First-principles data

1. In7Se10 [R32], (11-20) surface, ending in Se over 2 Se, from the bulk band edges: r2SCAN+rVV10 surface ionisation energy 5.97 eV
2. Zn2ScGe2 [Cmcm]: r²SCAN cell volume per atom 16.5 Å³/atom
3. As2O5 [P41212], electrons: r2SCAN + SOC thermoelectric power at 300 K and a carrier density of 1e+18 cm⁻³ -374 μV/K, thermoelectric power at 300 K and a carrier density of 1e+19 cm⁻³ -187 μV/K, thermoelectric power at 300 K and a carrier density of 1e+20 cm⁻³ -56 μV/K
4. BaMo3Te3 [P63/m]: r2SCAN+rVV10 cell volume per atom 25.9 Å³/atom